Tl2CuI2F2 [P-1]; r2SCAN+rVV10 shifted to the HSE06 gap; long-wavelength refractive index 2.38; high-frequency dielectric constant ε∞ 5.65; n(589 nm) 2.95; birefringence Δn at long wavelengths 0.503; birefringence Δn at 589 nm 1.443; E_onset (direct absorption, α = 1/μm) 1.83 eV
Cs2SrV4O12 [P4/mmm]; r2SCAN shifted to the HSE06 gap; long-wavelength refractive index 1.85; high-frequency dielectric constant ε∞ 3.42; n(589 nm) 1.90; birefringence Δn at long wavelengths 0.117; birefringence Δn at 589 nm 0.120; Abbe number (νd) 24
Ga2(HPO3)3 [P63/m]; DFT-r2SCAN; formation energy -1.84 eV per atom
Al7BN8 [Cm], La on Al's site, site 4b at 0.34 0.24 0.17; r2SCAN with HSE06 band edges (remark: further charges may be stable); trap level Et − Ev (0/+) 1.27 eV; donor ionization energy (0/+) 3.82 eV; acceptor ionization energy (−/0) 4.58 eV; trap depth Ec − Et (−/0) 0.51 eV; trap level Et − Ev (2−/−) 5.00 eV; trap depth Ec − Et (2−/−) 0.09 eV
MAX-phase Ti2AlN, -0.5% biaxial strain in the (0001) plane; DFT-HSE06; calculated bandgap energy 0.00 eV; vs experiment: unstrained Ti2AlN (MAX phase, P63/mmc): band gap = 0 eV (a metal, no gap)
Bi3Te2Se [P-3m1]; r2SCAN+D4; formation energy -0.28 eV per atom
Ag2CdGeSeSTe2 [Cm]; DFT-PBEsol; frequency of the lowest Γ-point optical mode (negative values denote imaginary frequencies) 22.04 cm⁻¹
CsRbMg2Bi2 [P4mm]; QSGW; calculated bandgap energy 1.29 eV
TaMo2C [P63/mmc]; DFT-r2SCAN; formation energy -0.05 eV per atom
Ti4Ni2O [Fd-3m], species: Al, start: crystal; DFT-r2SCAN; energy liberated by reaction with solid Al 0.83 eV per Al atom; relative mass increase Δm/m0 for the first Al uptake step 22.1 %
K2Al2H2O3 [C2/m]; r2SCAN shifted to the HSE06 gap; long-wavelength refractive index 1.57; high-frequency dielectric constant ε∞ 2.45; n(589 nm) 1.58; birefringence Δn at long wavelengths 0.024; birefringence Δn at 589 nm 0.026; Abbe number (νd) 46
FeO3 [C2/m]; DFT-HSE06; calculated minimum direct band gap 2.83 eV
Nb2Ir2InSb [I-42d]; DFT-r2SCAN (remark: signs depend on the cell's orientation); piezo constant e14 0.97 C m⁻²; piezo constant e36 1.01 C m⁻²
Sr2Ga3Al [Cm]; DFT-PBEsol; volumetric mass density 4.940 g/cm3; average nearest-neighbor distance 2.841 Å; a-axis length 10.83 Å; b 4.685 Å; length of lattice vector c 7.663 Å; lattice angle β of the conventional cell 134.6 degrees
C10H10Cl2N2O8 [P21/c]; DFT-HSE06; calculated minimum direct band gap 3.88 eV; calculated band gap including spin-orbit coupling 3.88 eV
IrGeAs [P21/c]; r2SCAN+rVV10; calculated bandgap energy 0.00 eV
NaBaP [P-62m], holes; HSE06 + SOC; S (300 K, doping 1e+18 cm⁻³) 406 μV/K; S (300 K, doping 1e+19 cm⁻³) 215 μV/K; S (300 K, doping 1e+20 cm⁻³) 77 μV/K; S (300 K, doping 1e+21 cm⁻³) 51 μV/K
Rb2AsCl5 [I4mm]; r2SCAN+rVV10 shifted to the HSE06 gap; E_onset (direct absorption, α = 1/μm) 4.35 eV; calculated optical absorption onset relative to Eg 0.25 eV; E_onset (direct absorption, α = 10/μm) 4.39 eV; 589 nm absorption coefficient due to k-conserving transitions 0.00 per μm; limiting efficiency of a 0.5-micrometre-thick solar cell based on the direct absorption spectrum 0.0 %
Ni2P5O15 [P2/c], at 600 K; r2SCAN+U; ω at 50% κph accumulation (100 nm grains) 63 cm⁻¹; ω at 90% κph accumulation (100 nm grains) 199 cm⁻¹
Ru2TiAl [P4/mmm]; DFT-r2SCAN; small-sphere absorption in water over the 400–700 nm range 7.4 μm²/μm³; small-sphere absorption in water over the 700–1350 nm range 6.9 μm²/μm³
C17H22B10 [P-1], at 1.5 GPa; PBEsol+D3(BJ) (remark: doubtful); directionally averaged hole effective mass (harmonic mean) 3.225 m₀
AgHg2BS4 [Pmn21], Se substituting for S (Se_S) (site 3 of 3), 1 in 16; r2SCAN+SOC (remark: doubtful: it includes the strain energy of another functional's geometry); substitution energy E_sub 0.20 eV
Ti2V2C3 [C2/m], (100) surface, ending in half a plane of C over Ti; DFT-r2SCAN; displacement of surface carbon atoms away from the middle of the slab -0.16 Å
CrNiAl2 [P4/mmm]; DFT-r2SCAN; Cr 3d partial density of states at the Fermi level per eV per Cr atom 0.77; Ni 3d partial density of states at the Fermi level per eV per Ni atom 0.42; Al 3p partial density of states at the Fermi level per eV per Al atom 0.16